Calculated properties

1. hexagonal Fe1 Pd1 S2 in P-6m2: MACE-MPA-0 (machine-learned potential) (remark: without LO-TO splitting) maximum zone-center phonon frequency (no LO-TO splitting) 381 cm⁻¹
2. rhombohedral As2 Ba1 Te4 in R-3m: DFT (LDA) (remark: without LO-TO splitting) maximum zone-center phonon frequency (no LO-TO splitting) 201 cm⁻¹